Computed values

## tetragonal K3 O4 Ta1 (I-42m, No. 121)
r²SCAN results
energy above hull: 49 meV/atom
cohesive energy: 5.14 eV/atom
density: 3.47 g/cm³
formation energy with spin-orbit coupling: -2.410 eV/atom

## MoPt2-type VNi2, (011) face, Ni-terminated, with V beneath
r²SCAN results
surface energy: 3.11 J/m²

## monoclinic La3 Ni2 (C2/m, No. 12)
r²SCAN results
elastic constant (C46): 0.5 GPa

## orthorhombic Cu1 P2 Se1 (Pbca, No. 61), missing selenium atom (v_{Se}), in the growth that favours it most
r2SCAN+rVV10 with HSE06 band edges results
formation energy with Fermi level at valence band top (charge 0): 1.47 eV

## rhombohedral dibismuth tritelluride (R3m, No. 160), two-dimensional crystal, 1 layer
rVV10 results
cleavage energy: 0.41 J/m²

## monoclinic In1 Mg1 O4 V1 (C2/m, No. 12)
HSE06 results
sizes of the largest moments within atomic spheres (V): 1.58 μB

## hexagonal Au2 Cu1 In3 La3 (P-62m, No. 189)
r²SCAN results
mean Bader basin volume (La): 23.0 Å³
mean Bader basin volume (Cu): 18.6 Å³
mean Bader basin volume (Au): 29.5 Å³
mean Bader basin volume (In): 25.7 Å³

## hexagonal Ge1 Sn3 Zr5 (P63/mcm, No. 193)
r²SCAN results
states at the Fermi level per eV per atom of its element (Zr 4d): 0.74
states at the Fermi level per eV per atom of its element (Sn 5s): 0.010
states at the Fermi level per eV per atom of its element (Sn 5p): 0.11
states at the Fermi level per eV per atom of its element (Ge 4s): 0.008
states at the Fermi level per eV per atom of its element (Ge 4p): 0.23

## tetragonal In4 Ir1 Rh1 (P4/mmm, No. 123)
PET-OMAD-S (machine-learned potential) results
shear modulus (Hill average): 28.52 GPa
Young's modulus (Hill average): 78.53 GPa
elastic constant C11: 144.2 GPa
elastic constant C12: 88.14 GPa
elastic constant C13: 86.70 GPa
elastic constant C33: 145.7 GPa

## low-temperature libethenite (dicopper hydroxide phosphate), at 300 K
r²SCAN results
cubic forces at classical thermal displacements percent of harmonic: 16

## hexagonal Rh1 Te2 Y6 (P-62m, No. 189)
r2SCAN+rVV10 results
field gradient Vzz (Rh): 11.6 ×10²¹ V/m²
field gradient's asymmetry (Rh): 0.00
field gradient Vzz (Te): -8.65 ×10²¹ V/m²
field gradient's asymmetry (Te): 0.00

## P63mc CdSe(10-10) on C2/c SrGeO3(10-1)
r2SCAN+rVV10 results
work of separation: 0.51 J/m²
shortest distance across: 2.19 Å
interface dipole: 0.24 eV